Computed values

With PBEsol+DMFT, we obtain for Co3Ni2Ag [P4/mmm] a γel of 174.96 mJ/(mol K²).